Simulation summary

At the r2SCAN level, Ti2Ni3 (space group Cmcm) (+1% uniaxial strain along [100]) shows a first-shell Ni bond distance (max.) of 2.825 Å and a ⟨ε$_⊥$⟩ of -0.289 %. According to r2SCAN, orthorhombic NiCuAl (space group #74) (pressure: 3 GPa) has a first-shell Ni bond distance (max.) of 2.400 Å and a volumetric strain of -1.726 %.